Simulation summary

rhombohedral Sn2Te2Se in R-3m, no. 166 by r²SCAN+rVV10 → worst-axis ρ0λ 27.3 ×10⁻¹⁶ Ω m²